Calculated properties

Task: estimate the DFT-HSE06 result for C10HgMn2O10 (P-1) (+4.5% biaxial strain parallel to (010), zero out-of-plane strain).
Answer: calculated smallest direct gap 3.725 eV

Task: estimate the DFT-HSE06 result for LuSc2InN4 (I4/mmm).
Answer: calculated smallest direct gap 1.714 eV

Task: estimate the DFT-HSE06 result for HgBeZn2S2Se2 (P2) (+4.5% shear strain between [001] and [010]).
Answer: calculated smallest direct gap 2.061 eV, strain energy E_s 5.523 meV/atom and shear stress τ 1.848 GPa

Task: estimate the r²SCAN0 result for Al2Ga2P3As (P3m1).
Answer: calculated smallest direct gap 3.117 eV